{"formula": "ordered GaSe0.75S0.25", "sg": "P-6m2", "case": "neutral vacancy on the Se sublattice (site 3 of 3), calculated in a cell of 48 atoms", "xc": "HSE06+D3(BJ)", "calculated max. energy gap near E_F [eV]": 1.071, "calculated energy of the lowest unoccupied state relative to the highest occupied state [eV]": 1.071}
{"formula": "Zn4AgAu3", "sg": "R-3m", "xc": "r2SCAN+SOC", "atomic volume [Å^3/atom]": 15.5}
{"formula": "ZrTh2Sr3P6", "sg": "C2/m", "xc": "r2SCAN+rVV10 shifted to the HSE06 gap", "calculated onset energy in excess of the band gap E_g [eV]": 0.51, "threshold energy for direct absorption of 10 per micrometer [eV]": 1.25, "direct contribution to the absorption coefficient at 589 nm [per μm]": 32, "ideal PCE at 0.5 μm absorber thickness (direct transitions only) [%]": 10.1}
{"formula": "Ta2Cu3K3S8", "sg": "C2/c", "xc": "r2SCAN+rVV10", "average Bader volume per K atom [Å3]": 21.9, "average Bader volume per Cu atom [Å3]": 13.9, "average Bader volume per Ta atom [Å3]": 13.9, "average Bader volume per S atom [Å3]": 31.7}
{"formula": "Ga2Ir2CoMnV2", "sg": "P-4m2", "xc": "r2SCAN + spin-orbit coupling", "MAE density [MJ/m³]": -3.28, "magnetic anisotropy ΔE [meV per magnetic atom]": -0.55}
{"formula": "CsInO2", "sg": "I-42d", "xc": "r²SCAN", "energy above hull (E_hull) [meV per atom]": 2, "cohesion energy [eV atom⁻¹]": 3.87, "theoretical density [g/cc]": 5.52}
{"formula": "GaLaSb2", "sg": "C222_1", "xc": "r2SCAN+rVV10", "occupation n_4p per Ga atom": 1.9, "occupation n_5s per Sb atom": 1.6, "mean energy of the filled antimony 5s states measured from the Fermi level [eV]": -8.90, "occupation n_5p per Sb atom": 3.4, "mean energy of the filled antimony 5p states measured from the Fermi level [eV]": -2.25}
{"formula": "C12H13CdNO6S2", "sg": "P2_1", "xc": "HSE", "calculated band gap of the monolayer [eV]": 5.18}